Calculated properties

Within HSE06, Ba2As2O7 (C2/m) is found to have a cell volume (Z = 2) of 407.3 Å³.